Zr2Pt2TeS2Se5 in Pm
functional: hybrid DFT (HSE06)
remark: doubtful: it includes the strain energy of another functional's geometry
energy of mixing ΔE_mix (reference states: Zr2Pt2S3Se5 and Zr2Pt2Te3Se5, both in space group Pm): 74.77 meV atom⁻¹